We ran r2SCAN+U on Ca1 Cr2 O14 P4 (space group P1) and found that its bulk over shear modulus is 1.56, its longitudinal sound speed is 7.10 km/s, its transverse sound speed is 4.18 km/s, its mean sound speed is 4.63 km/s, its Debye temperature is 607 K and its minimum lattice thermal conductivity is 1.7 W/(m K). We ran r2SCAN meta-GGA on Ni$_3$Si$_4$ (nickel silicide) (space group P$\bar{1}$) and found that its lattice constant a is 3.611 Å, its lattice constant b is 4.638 Å and its lattice constant c is 5.683 Å. We ran r2SCAN0 on Cl1 F15 Pd7 Sr1 (space group R3) and found that its volume is 13.4 Å³ per atom. When ThB$_4$ (thorium tetraboride) (space group P4/mbm) is calculated with r2SCAN meta-GGA, the formation energy is -0.65 eV per atom. As measured, it has a formation enthalpy of -217 kJ/mol (298 K).